First-principles data

K2MgI4 (P21/m) by r²SCAN+rVV10 => formation energy -1.5 eV/atom
AuGeTe (P2₁3, cubic) by r²SCAN+rVV10 => formation energy 0.0 eV/atom
SrAlB2O6 (R-3) by DFT-PBEsol => formation energy -2.6 eV/atom
ZrTaNb₁₄ (Cmmm, orthorhombic) by DFT-r2SCAN => formation energy 0.0 eV/atom
Ge₄TeF₆ (R3, rhombohedral) by rev-vdW-DF2 => formation energy -1.7 eV/atom
AgTiVO5 (Pnma) by DFT-r2SCAN => formation energy -2.4 eV/atom
Cu₃VTeS₃ (R3m, rhombohedral) by DFT-r2SCAN => formation energy -0.6 eV/atom
LiCu₂SbS₄ (I-4, tetragonal) by DFT-HSE06 => formation energy -0.5 eV/atom
C₆H₄BF₃O₂ (trifluorophenylboronic acid) (P-1, triclinic) by r²SCAN+rVV10 => formation energy -0.8 eV/atom
Cs2SiF6 (Fm-3m) by PET-MAD-S 1.6+D3(BJ) (machine-learned potential) => formation energy -3.5 eV/atom; vs experimental value: formation enthalpy = -2801 kJ/mol (298 K)
V₄O₇F₅ (C2, monoclinic) by r²SCAN+U => formation energy -2.6 eV/atom
SrSnHgO₂Br₂ (Cm, monoclinic) by DFT-r2SCAN => formation energy -1.6 eV/atom
BaZrPb2O6 (P4mm) by DFT-r2SCAN => formation energy -2.3 eV/atom
Ag2HgSiTe2Se2 (Fmm2) by r²SCAN+rVV10 => formation energy -0.2 eV/atom
(Fe₀.₃₇₅In₀.₆₂₅)₂O₃ (R-3c, rhombohedral), random solid solution by r²SCAN+U => formation energy -1.8 eV/atom
Y7CuS5 (Cmcm) by DFT-r2SCAN => formation energy -1.8 eV/atom
Li₂NpCl₆ (P4₂/mnm, tetragonal) by r²SCAN+U => formation energy -2.1 eV/atom
Li₃YPu₂Te₆ (C2/m, monoclinic) by r²SCAN+rVV10 => formation energy -1.4 eV/atom
Na3VB6O13 (P212121) by vdW-DF-cx => formation energy -2.4 eV/atom
Ba2BiSb3Se8 (Cm) by PBEsol+D3 (remark: doubtful: it includes the strain energy of another functional's geometry) => formation energy -0.8 eV/atom
Ag₃P₁₁ (Cm, monoclinic) by DFT-r2SCAN => formation energy -0.1 eV/atom
Sr₃PtGa₂ (Pnma, orthorhombic) by DFT-r2SCAN => formation energy -0.6 eV/atom
TlAc₃Se₂ (Immm, orthorhombic) by r²SCAN+rVV10 => formation energy -1.6 eV/atom
Zr₂InS₄ (P2/m, monoclinic) by DFT-r2SCAN => formation energy -1.5 eV/atom